First-principles data

orthorhombic AgBiS<sub>4</sub>Zr (Imma) by r2SCAN with spin–orbit coupling (remark: The undoped crystal's own electrons and holes change the coefficient by 10 μV/K or more up to 10¹⁸ per cm³ at 900 K, and the second set's often at heavier doping and lower temperature too. Those values hang on the gap, and on giving electrons and holes the same relaxation time. r2SCAN usually makes a gap too narrow. HSE06 gives these bands a gap of 1.32 eV) -> intrinsic Seebeck coefficient at 600 K 34 μV K⁻¹, intrinsic Seebeck coefficient at 900 K 20 μV K⁻¹
tetragonal Al<sub>2</sub>GeTe<sub>4</sub> (I-4) by HSE06 with spin–orbit coupling -> thermopower S (undoped, a direction, 600 K) 120 μV K⁻¹, thermopower S (undoped, a direction, 900 K) 77 μV K⁻¹, intrinsic Seebeck coefficient along the c axis at 600 K 79 μV K⁻¹, intrinsic Seebeck coefficient along the c axis at 900 K 44 μV K⁻¹
orthorhombic BaMg<sub>5</sub>Si<sub>3</sub> (Cmcm) by HSE06 with spin–orbit coupling -> thermopower S (undoped, a direction, 300 K) -203 μV K⁻¹, thermopower S (undoped, a direction, 600 K) -154 μV K⁻¹, thermopower S (undoped, a direction, 900 K) -124 μV K⁻¹, thermoelectric power of the undoped crystal parallel to the b axis at 300 K 169 μV K⁻¹, thermoelectric power of the undoped crystal parallel to the b axis at 600 K 123 μV K⁻¹, thermoelectric power of the undoped crystal parallel to the b axis at 900 K 101 μV K⁻¹
orthorhombic ordered Ba<sub>1.5</sub>Ca<sub>0.5</sub>Ge (Ibam) by HSE06 with spin–orbit coupling -> thermopower S (undoped, a direction, 300 K) -214 μV K⁻¹, thermopower S (undoped, a direction, 600 K) -103 μV K⁻¹, thermopower S (undoped, a direction, 900 K) -62 μV K⁻¹, thermoelectric power of the undoped crystal parallel to the b axis at 600 K 21 μV K⁻¹
Cd2SnGeAs4 (I-4) by r2SCAN with spin–orbit coupling (remark: The undoped crystal's own electrons and holes change the coefficient by 10 μV/K or more up to 10¹⁸ per cm³ at 300 K, up to 10¹⁹ at 600 K and up to 10²⁰ at 900 K, and the second set's often at heavier doping and lower temperature too. Those values, of which some even have their sign reversed, hang on the gap, and on giving electrons and holes the same relaxation time. r2SCAN usually makes a gap too narrow. HSE06 gives these bands a gap of 0.39 eV) -> intrinsic Seebeck coefficient at 300 K -87 μV K⁻¹, intrinsic Seebeck coefficient at 600 K -71 μV K⁻¹, intrinsic Seebeck coefficient at 900 K -64 μV K⁻¹
tetragonal Ag<sub>2</sub>CdSnTe<sub>4</sub> (I-42m) by HSE06 with spin–orbit coupling -> intrinsic Seebeck coefficient at 300 K -456 μV K⁻¹, intrinsic Seebeck coefficient at 600 K -232 μV K⁻¹, intrinsic Seebeck coefficient at 900 K -148 μV K⁻¹
anti-K2NiF4-type Ba<sub>4</sub>OSb<sub>2</sub> by HSE06 with spin–orbit coupling -> intrinsic Seebeck coefficient at 600 K -132 μV K⁻¹, intrinsic Seebeck coefficient at 900 K -141 μV K⁻¹
Cu3SbS3 (P212121) by r2SCAN with spin–orbit coupling (remark: The undoped crystal's own electrons and holes change the coefficient by 10 μV/K or more up to 10¹⁸ per cm³ at 900 K, and the second set's often at heavier doping and lower temperature too. Those values hang on the gap, and on giving electrons and holes the same relaxation time. r2SCAN usually makes a gap too narrow. HSE06 gives these bands a gap of 1.93 eV) -> intrinsic Seebeck coefficient at 600 K -323 μV K⁻¹, intrinsic Seebeck coefficient at 900 K -298 μV K⁻¹
trigonal Bi<sub>2</sub>S<sub>6</sub>Sr<sub>5</sub>Te<sub>2</sub> (P-3m1) by HSE06 with spin–orbit coupling -> intrinsic Seebeck coefficient at 300 K -555 μV K⁻¹, intrinsic Seebeck coefficient at 600 K -332 μV K⁻¹, intrinsic Seebeck coefficient at 900 K -244 μV K⁻¹
MgNi3B2 (P6422) by r2SCAN with spin–orbit coupling (remark: The undoped crystal's own electrons and holes change the coefficient by 10 μV/K or more up to 10²¹ per cm³ at 300 K, up to 10²¹ at 600 K and up to 10²¹ at 900 K, and the second set's often at heavier doping and lower temperature too. Those values hang on the overlap, and on giving electrons and holes the same relaxation time. r2SCAN can close a real gap) -> intrinsic Seebeck coefficient at 300 K 28 μV K⁻¹, intrinsic Seebeck coefficient at 600 K 35 μV K⁻¹, intrinsic Seebeck coefficient at 900 K 26 μV K⁻¹
triclinic BaBi<sub>4</sub>O<sub>12</sub>Sr<sub>3</sub> (P1) by r2SCAN with spin–orbit coupling (remark: The undoped crystal's own electrons and holes change the coefficient by 10 μV/K or more up to 10¹⁸ per cm³ at 600 K and up to 10¹⁹ at 900 K, and the second set's often at heavier doping and lower temperature too. Those values, of which some even have their sign reversed, hang on the gap, and on giving electrons and holes the same relaxation time. r2SCAN usually makes a gap too narrow. HSE06 gives these bands a gap of 0.96 eV) -> intrinsic Seebeck coefficient at 300 K -378 μV K⁻¹, intrinsic Seebeck coefficient at 600 K -184 μV K⁻¹, intrinsic Seebeck coefficient at 900 K -140 μV K⁻¹
monoclinic BaBi<sub>2</sub>O<sub>6</sub>Sr (P2<sub>1</sub>) by r2SCAN with spin–orbit coupling (remark: The undoped crystal's own electrons and holes change the coefficient by 10 μV/K or more up to 10¹⁸ per cm³ at 600 K and up to 10¹⁹ at 900 K, and the second set's often at heavier doping and lower temperature too. Those values, of which some even have their sign reversed, hang on the gap, and on giving electrons and holes the same relaxation time. r2SCAN usually makes a gap too narrow. HSE06 gives these bands a gap of 1.00 eV) -> intrinsic Seebeck coefficient at 600 K -186 μV K⁻¹, intrinsic Seebeck coefficient at 900 K -143 μV K⁻¹
In3GaP4 (P-43m) by HSE06 with spin–orbit coupling -> intrinsic Seebeck coefficient at 900 K -519 μV K⁻¹
Pb3O4 (Pbam) by r2SCAN with spin–orbit coupling -> intrinsic Seebeck coefficient at 900 K -9 μV K⁻¹
cubic InN (F-43m) by r2SCAN with spin–orbit coupling (remark: The undoped crystal's own electrons and holes change the coefficient by 10 μV/K or more up to 10²⁰ per cm³ at 300 K, up to 10²⁰ at 600 K and up to 10²⁰ at 900 K, and the second set's often at heavier doping and lower temperature too. Those values, of which some even have their sign reversed, hang on the gap, and on giving electrons and holes the same relaxation time. r2SCAN can close a real gap. HSE06 gives these bands a gap of 0.48 eV) -> intrinsic Seebeck coefficient at 300 K -54 μV K⁻¹, intrinsic Seebeck coefficient at 600 K -51 μV K⁻¹, intrinsic Seebeck coefficient at 900 K -45 μV K⁻¹
Ruddlesden-Popper Ba<sub>2</sub>S<sub>4</sub>Zr by HSE06 with spin–orbit coupling -> intrinsic Seebeck coefficient at 900 K -547 μV K⁻¹
tetragonal CaCuN (P4<sub>2</sub>/mmc) by r2SCAN with spin–orbit coupling (remark: The undoped crystal's own electrons and holes change the coefficient by 10 μV/K or more up to 10¹⁹ per cm³ at 600 K and up to 10²⁰ at 900 K, and the second set's often at heavier doping and lower temperature too. Those values, of which some even have their sign reversed, hang on the gap, and on giving electrons and holes the same relaxation time. r2SCAN usually makes a gap too narrow. HSE06 gives these bands a gap of 1.36 eV) -> thermopower S (undoped, a direction, 300 K) -501 μV K⁻¹, thermopower S (undoped, a direction, 600 K) -265 μV K⁻¹, thermopower S (undoped, a direction, 900 K) -178 μV K⁻¹, intrinsic Seebeck coefficient along the c axis at 300 K -744 μV K⁻¹, intrinsic Seebeck coefficient along the c axis at 600 K -412 μV K⁻¹, intrinsic Seebeck coefficient along the c axis at 900 K -319 μV K⁻¹
BaCu2P4 (Fddd) by HSE06 with spin–orbit coupling -> thermopower S (undoped, a direction, 300 K) 19 μV K⁻¹, thermopower S (undoped, a direction, 600 K) 23 μV K⁻¹, thermopower S (undoped, a direction, 900 K) 19 μV K⁻¹, thermoelectric power of the undoped crystal parallel to the b axis at 300 K -22 μV K⁻¹, thermoelectric power of the undoped crystal parallel to the b axis at 600 K -29 μV K⁻¹, thermoelectric power of the undoped crystal parallel to the b axis at 900 K -20 μV K⁻¹
orthorhombic Al<sub>2</sub>Fe<sub>3</sub>Si<sub>4</sub> (Cmcm) by r2SCAN with spin–orbit coupling (remark: The undoped crystal's own electrons and holes change the coefficient by 10 μV/K or more up to 10²¹ per cm³ at 300 K, up to 10²¹ at 600 K and up to 10²¹ at 900 K, and the second set's often at heavier doping and lower temperature too. Those values hang on the overlap, and on giving electrons and holes the same relaxation time) -> intrinsic Seebeck coefficient at 300 K 0 μV K⁻¹, intrinsic Seebeck coefficient at 600 K 2 μV K⁻¹, intrinsic Seebeck coefficient at 900 K 5 μV K⁻¹
monoclinic B<sub>2</sub>Cu<sub>2</sub>S<sub>3</sub>Se (C2) by r2SCAN with spin–orbit coupling -> intrinsic Seebeck coefficient at 900 K -485 μV K⁻¹
ZnTe (P6422) by HSE06 with spin–orbit coupling -> intrinsic Seebeck coefficient at 900 K -225 μV K⁻¹
monoclinic Ag<sub>2</sub>CdSe<sub>2</sub>SiTe<sub>2</sub> (C2) by HSE06 with spin–orbit coupling -> intrinsic Seebeck coefficient at 600 K -700 μV K⁻¹, intrinsic Seebeck coefficient at 900 K -462 μV K⁻¹
Cs2SnAs2 (Ibam) by HSE06 with spin–orbit coupling -> thermopower S (undoped, a direction, 900 K) -39 μV K⁻¹, thermoelectric power of the undoped crystal parallel to the b axis at 900 K 91 μV K⁻¹, intrinsic Seebeck coefficient along the c axis at 900 K -670 μV K⁻¹
tetragonal AgAl<sub>2</sub>CuTe<sub>4</sub> (I-42m) by r2SCAN with spin–orbit coupling (remark: The undoped crystal's own electrons and holes change the coefficient by 10 μV/K or more up to 10¹⁸ per cm³ at 900 K, and the second set's often at heavier doping and lower temperature too. Those values hang on the gap, and on giving electrons and holes the same relaxation time. r2SCAN usually makes a gap too narrow. HSE06 gives these bands a gap of 1.30 eV) -> intrinsic Seebeck coefficient at 600 K -419 μV K⁻¹, intrinsic Seebeck coefficient at 900 K -292 μV K⁻¹